## LaTiGe3 [P63/mmc, no. 194], Y on the La site (Y(La)), 1 out of 6
GGA-PBEsol results
a: 6.242 Å
unit-cell parameter c: 5.815 Å
avg. dopant–NN distance (12 neighbors): 3.164 Å
per-atom volume change ΔV/V0: -0.848 %

## CaSn2O5 [P-1, no. 2]
r²SCAN results
√⟨u_a²⟩ of O at 298 K: 0.085 Å
root mean square displacement (RMSD) of O along the crystallographic b axis at 298 K: 0.097 Å
r.m.s. amplitude of thermal vibration of O along the c-axis at T = 298 K: 0.091 Å

## YZn2Ga [P63/mmc]
r²SCAN results
density of states at the Fermi energy: 0.15 per eV per atom

## AgAsS2 [P21]
r²SCAN results
barycentre of the filled part of the S 3p band referenced to the valence band edge Ev: -3.10 eV

## CaPd4Ag8 [I4/mmm, no. 139]
r²SCAN results
density of states at the Fermi energy: 0.27 per eV per atom

## CaAgSn [Pnma, no. 62]
r²SCAN results
crystallographic density Dx: 6.00 g cm⁻³
E_compound − E_competing phases: 24 meV/atom
cohesive energy per atom: 3.28 eV per atom
total DOS at the Fermi energy: 0.42 per eV per atom

## aluminium niobate [F-43m, no. 216]
LDA results
lowest optical-branch frequency at the BZ center (negative for an imaginary mode): 53.77 cm⁻¹

## BeGeN2 [I-42d], interstitial Ge
HSE results
E(3+/2+) - E_VBM: 3.06 eV
E_CBM - E(3+/2+): 1.40 eV
E(2+/0) - E_VBM: 3.30 eV
E_CBM - E(2+/0): 1.16 eV

## hexagonal plutonium(III) oxide, +3.6% strain along the [11-20] axis, no transverse cell relaxation
SOGGA11 results
remark: doubtful
theoretical bandgap: 0.00 eV

## CrWSiO8(0 1 0) [C2221, no. 20]
r²SCAN+rVV10 results
surface semilocal ionization energy: 8.89 eV
depth of the conduction band minimum below the vacuum level in semilocal DFT: 7.21 eV

## CrB-type niobium monoboride [Cmcm, no. 63], -0.8% equibiaxial strain in (001)
SevenNet-0 (machine-learned potential) results
remark: without LO-TO splitting
highest Γ-point phonon frequency: 590 cm⁻¹

## PbAuO2 [P-1, no. 2]
r²SCAN results
shortest Au–O distance: 2.01 Å
shortest Pb–O distance: 2.28 Å

## Cu2O(110) (Pn-3m) covered by InP(110) (F-43m)
r²SCAN+rVV10 results
shortest film–substrate distance: 2.20 Å

## Zr2Ti3Ir [P63/mmc, no. 194]
r²SCAN results
reflectance at a wavelength of 450 nm: 49 %
reflectance at a wavelength of 550 nm: 53 %
reflectance at a wavelength of 633 nm: 62 %
reflectance at a wavelength of 650 nm: 64 %

## Ca2Pt4Sn3 [Cmce]
r²SCAN results
cell volume per atom: 20.6 Å³/atom

## Ti4TaZn3 [P4/mmm]
r²SCAN results
magnetic moment: 0.00 μB per atom